Simulation summary

MACE-MPA-0 (machine-learned potential) gives KAlZr2O6 (P4/mmm) a unit cell volume (Z = 1) of 143.9 Å³.
PET-MAD-S 1.6 (machine-learned potential) gives antimony(III) fluoride (Fm3̄m) a unit cell volume of 178.5 Å³ and a number of formula units Z of 4.
PBEsol predicts that the barium silver antimonide BaAgSb (I4₁md) has a unit cell volume of 368.3 Å³ and a number of formula units Z of 4.
HSE06 gives the tantalum niobium tin oxide TaNb₃Sn₂O₁₂ (P1) a unit cell volume (18 atoms) of 233.7 Å³.
r²SCANh predicts that CsAgF6 (R-3) has a unit cell volume (hexagonal axes, 24 atoms) of 420.0 Å³.
r2SCAN gives bismuth(III) selenide (P4̄2₁c) a unit cell volume of 677.5 Å³ and a number of atoms in the cell of 20.
r2SCAN gives the indium aluminum oxide InAlO₃ (Pm3̄m) a unit cell volume (Z = 1) of 49.26 Å³.
MACE-MPA-0 (machine-learned potential) predicts that COSn₆ (P312) (remark: doubtful: it relaxed to a cell whose proportions differ from the given one's by over 8%) has a unit cell volume of 174.6 Å³ and a number of formula units Z of 1.
r2SCAN predicts that the scandium zirconium tungsten carbide Sc₆Zr₂WC₈ (P3̄1m) has a unit cell volume (17 atoms) of 226.1 Å³ and a volume per atom of 13.30 Å³.
SOGGA predicts that Ti3V2N4 (C2/m) has a unit cell volume (Z = 2) of 175.6 Å³.
SevenNet-0 (machine-learned potential) gives Br₂I₂K₂Mg (I4/mmm) a unit cell volume of 513.4 Å³ and a number of formula units Z of 2.
PBEsol predicts that Zn4TaNbN6 (Cm) has a unit cell volume of 297.8 Å³ and a number of formula units Z of 2.